{"formula": "Ba3Ga2Sn4", "sg": "C2/m", "xc": "r2SCAN", "electrons per atom (filled shells, Sn 5s)": 1.5, "band centre from the Fermi level (filled shells, Sn 5s) [eV]": -7.28, "electrons per atom (filled shells, Sn 5p)": 3.2, "band centre from the Fermi level (filled shells, Sn 5p) [eV]": -2.24}
{"formula": "La4AsTe7", "sg": "P-4m2", "xc": "r2SCAN+rVV10", "nearest neighbours (As–Te) [Å]": 3.15, "nearest neighbours (Te–Te) [Å]": 3.15, "nearest neighbours (La–Te) [Å]": 3.27}
{"formula": "Bi2S6O21", "sg": "P-1", "case": "Bi-site Mg (MgBi), on the 2i (0.34, 0.41, 0.72) site", "xc": "HSE06", "remark": "further charges may be stable", "transition level above valence band (0/-1) [eV]": 0.87, "transition level below conduction band (0/-1) [eV]": 5.15}
{"formula": "C14H8Cl4K2O5", "sg": "C2/c", "xc": "r2SCAN+rVV10", "elastic constant (C11) [GPa]": 38.6, "elastic constant (C12) [GPa]": 16.8, "elastic constant (C13) [GPa]": 12.1, "elastic constant (C22) [GPa]": 16.5, "elastic constant (C23) [GPa]": 17.0, "elastic constant (C33) [GPa]": 29.1}
{"formula": "La5AlTe4 (lanthanum aluminum telluride)", "sg": "I4/m", "xc": "r2SCAN", "phonon-limited resistivity at 300 K [μΩ cm]": 39.7}
{"formula": "Cs3Tm3PaS8 (cesium thulium protactinium sulfide)", "sg": "R-3m", "xc": "r2SCAN+rVV10", "mean electron mass [m_e]": 0.59}
{"formula": "NaHfO(AsO4)", "sg": "C2/c", "xc": "r2SCAN", "quadrupole coupling size (Hf) [MHz]": 4037, "highest NQR line (Hf) [MHz]": 862, "field gradient Vzz (As) [×10²¹ V/m²]": -1.68, "field gradient's asymmetry (As)": 0.42, "quadrupole coupling size (As) [MHz]": 12.7, "highest NQR line (As) [MHz]": 6.52}
{"formula": "intermetallic PdAg4Sn", "sg": "C2/m", "xc": "r2SCAN", "shortest distance between two atoms [Å]": 2.755}
{"formula": "tetragonal BaTiO3 (110)/InN (11-20) junction", "xc": "r2SCAN+rVV10 with HSE06 band edges", "valence offset (film less substrate) [eV]": -1.59, "conduction offset (film less substrate) [eV]": 1.01}
{"formula": "Zn2NF (zinc nitride fluoride)", "sg": "Pna2_1", "xc": "r2SCAN", "remark": "signs depend on the cell's orientation", "electrons' part of the Pockels coefficient (r51) [pm/V]": -0.44, "electrons' part of the Pockels coefficient (r13) [pm/V]": -0.45, "electrons' part of the Pockels coefficient (r23) [pm/V]": -0.03, "electrons' part of the Pockels coefficient (r42) [pm/V]": -0.02, "electrons' part of the Pockels coefficient (r33) [pm/V]": 0.52}
{"formula": "C30H22Co2N4O10", "sg": "P-1", "xc": "r2SCAN+rVV10", "site moments (Co) [μB]": 2.51}
{"formula": "CsRbTeSe3", "sg": "C2/m", "xc": "r2SCAN+rVV10", "quadrupole coupling size (Rb) [MHz]": 14.8, "highest NQR line (Rb) [MHz]": 7.79, "field gradient Vzz (Te) [×10²¹ V/m²]": -34.6, "field gradient's asymmetry (Te)": 0.04}